DFT results

Compound & Space group & Functional & Remark & Result \\
\hline
ZrZn & #123 & PBEsol & - & unit cell volume (Z = 1) 35.70 Å³; volume per atom 17.85 Å³ \\
TaNb$_{5}$C$_{6}$ & #189 & SevenNet-0 (machine-learned potential) & - & unit cell volume 136.5 Å³; number of formula units Z 1; volume per atom 11.38 Å³ \\
InGaP2 & P3m1 & PBEsol & - & conventional cell volume (4 atoms) 90.78 Å³ \\
V$_{2}$Pd$_{5}$Pt & #139 & HSE06 & not the ground state & unit-cell volume 236.7 Å³; number of formula units Z 2 \\
CoAgCu$_{6}$ & #25 & r2SCAN & - & unit-cell volume 97.98 Å³; number of atoms in the cell 8 \\
Bi$_{2}$MgVO$_{6}$ & #14 & r2SCAN+U & - & volume of the unit cell (20 atoms) 241.8 Å³ \\
Co2Al & P-3m1 & PBEsol & - & unit-cell volume 66.37 Å³; number of atoms in the cell 6 \\
HfNb & #65 & r2SCAN & - & unit cell volume (4 atoms) 79.25 Å³; volume per atom 19.81 Å³ \\